Compound	Symmetry	Method	Remark	Total magnetic moment [μB per formula unit]
gallium germanium telluride (GaGeTe)	P3̄m1	HSE06+D3	-	0.00
FeMn₅	Cmmm	AM05	other calculations of this phase find no net moment	20.67
KNiO₂	I4̄2d	r2SCAN+U	-	0.00
Sr13Al14	C2/m	r²SCAN	-	1.11
RbOs2O8I	P63/mmc	r2SCAN+rVV10	-	0.00
PuSn	Fm3̄m	LDA (VWN)	not the ground state	5.29
KS₂Tb	R3̄m	HSE	other calculations of this phase find no net moment	6.0
Br₂Cl₂MnNi	C2/m	rVV10	another spin order may be lower	7.00
Mn₃NPt	P4̄m2	HSE	-	0.00
ZrTiC	C2/m	r²SCAN	-	0.00
Fe₄NdSb₁₂ skutterudite	-	r²SCAN	4f moments left out	0.00
HfO₅Sc₂	Cmcm	HSE	-	0.00
CoFe₄V	P4/mmm	r²SCAN	-	10.45
Cs3UNp2S6	C2/m	r2SCAN+rVV10	-	11.00
CaTi5O11	Pnma	r²SCAN	-	0.00
Co₂MoTi	Fm3̄m	GGA-PBE	another spin order may be lower	3.60